First-principles data

Q: What does r2SCAN give for Eu<sub>5</sub>Rh<sub>2</sub> (#15)?
A: The field gradient Vzz (Rh) is 3.26 ×10²¹ V/m² and the field gradient's asymmetry (Rh) is 0.67.

Task: estimate the r2SCAN with spin–orbit coupling result for holes in Ba<sub>8</sub>HfTi<sub>7</sub>O<sub>24</sub> (#107).
Answer: Seebeck coefficient at 300 K (doping 1e+18 per cm³) 642 μV/K, Seebeck coefficient at 300 K (doping 1e+19 per cm³) 444 μV/K, Seebeck coefficient at 300 K (doping 1e+20 per cm³) 250 μV/K and Seebeck coefficient at 300 K (doping 1e+21 per cm³) 80 μV/K